First-principles data

formula	symmetry	theory	remark	result
Mg2ZnTe3	Cc, monoclinic	Boltzmann equation in r2SCAN+rVV10	-	highest-to-lowest directional ratio of lattice thermal conductivity κl at 300 K obtained by solving the BTE with r2SCAN force constants 1.14; lattice thermal conductivity along the least conductive direction at 300 K (BTE, r2SCAN) 9.39 W/m·K; mean phonon Γ/ω at 300 K (r2SCAN BTE) 0.90 %; average κ_lat (r2SCAN+vdW, 300 K) 9.97 W/m·K
BiInTe2	R-3m, rhombohedral	Boltzmann equation in r2SCAN+rVV10	without scattering by electrons	highest-to-lowest directional ratio of lattice thermal conductivity κl at 300 K obtained by solving the BTE with r2SCAN force constants 1.16; lattice thermal conductivity along the least conductive direction at 300 K (BTE, r2SCAN) 1.36 W/m·K; average κ_lat (r2SCAN+vdW, 300 K) 1.5 W/m·K